DFT results

When barium chromate [P2_1/c, no. 14] is calculated with r2SCAN with spin–orbit coupling, the valence spin splitting is 0.00 meV, the valence spin splitting coefficient α is 0.00 eV Å, the conduction spin splitting is 0.00 meV and the conduction spin splitting coefficient α is 0.00 eV Å.

We ran r2SCAN with spin–orbit coupling on calcium metagermanate perovskite [Pnma, no. 62] and found that its valence spin splitting is 0.00 meV, its valence spin splitting coefficient α is 0.00 eV Å, its conduction spin splitting is 0.00 meV and its conduction spin splitting coefficient α is 0.00 eV Å.

We ran r2SCAN with spin–orbit coupling on SrAg2S2 [I4_1/amd, no. 141] and found that its valence spin splitting is 0.00 meV, its valence spin splitting coefficient α is 0.00 eV Å, its conduction spin splitting is 0.00 meV and its conduction spin splitting coefficient α is 0.00 eV Å.

We ran r2SCAN with spin–orbit coupling on Ag2Si2O5 [Pbcn, no. 60] and found that its valence spin splitting is 0.00 meV, its valence spin splitting coefficient α is 0.00 eV Å, its conduction spin splitting is 0.00 meV and its conduction spin splitting coefficient α is 0.00 eV Å.

We ran r2SCAN with spin–orbit coupling on zinc azide [C2, no. 5] and found that its valence spin splitting is 0.00 meV and its conduction spin splitting is 0.00 meV.

We ran r2SCAN with spin–orbit coupling on Ag2BeSnS4 [I-42m, no. 121] and found that its valence spin splitting is 0.00 meV, its conduction spin splitting is 0.00 meV and its conduction spin splitting coefficient α is 0.16 eV Å.

We ran r2SCAN with spin–orbit coupling on C10H8ClN [Pca2_1, no. 29] and found that its valence spin splitting is 0.00 meV and its conduction spin splitting is 0.00 meV.

We ran r2SCAN with spin–orbit coupling on Ba4AsTe2Cl [P2/m] and found that its valence spin splitting is 0.00 meV, its valence spin splitting coefficient α is 0.00 eV Å, its conduction spin splitting is 0.00 meV and its conduction spin splitting coefficient α is 0.00 eV Å.

We ran r2SCAN with spin–orbit coupling on Ag2MgSnS4 [P-42m, no. 111] and found that its valence spin splitting is 0.00 meV, its valence spin splitting coefficient α is 0.08 eV Å, its conduction spin splitting is 0.00 meV and its conduction spin splitting coefficient α is 0.11 eV Å.

When IrV3O9 [C2/c] is calculated with r2SCAN with spin–orbit coupling, the valence spin splitting is 0.00 meV, the valence spin splitting coefficient α is 0.00 eV Å, the conduction spin splitting is 0.00 meV and the conduction spin splitting coefficient α is 0.00 eV Å.

When C8H8ClNO6 [P-1] is calculated with r2SCAN with spin–orbit coupling, the valence spin splitting is 0.00 meV, the valence spin splitting coefficient α is 0.00 eV Å, the conduction spin splitting is 0.00 meV and the conduction spin splitting coefficient α is 0.00 eV Å.

We ran r2SCAN with spin–orbit coupling on CuGa2AsS2 [I-4m2, no. 119] and found that its valence spin splitting is 0.00 meV, its conduction spin splitting is 0.00 meV and its conduction spin splitting coefficient α is 0.17 eV Å.